Task: estimate the rev-vdW-DF2 result for Ge2H3ICl2 (P1, triclinic).
Answer: cell volume 183.3 Å³, number of formula units Z 1 and volume per atom 22.91 Å³

Q: What does DFT-PBEsol give for Ga4AlAsP4 (Imm2)?
A: The cell volume V (20 atoms) is 413.1 Å³.

Task: estimate the r2SCAN+D3(BJ) result for Hf3S2Se2Te2 (P3m1, trigonal).
Answer: unit-cell volume (9 atoms) 232.9 Å³

Task: estimate the optPBE-vdW result for ordered Mg0.2Cd0.6Hg0.2O (Cm, monoclinic).
Answer: unit-cell volume 266.3 Å³ and number of atoms in the cell 20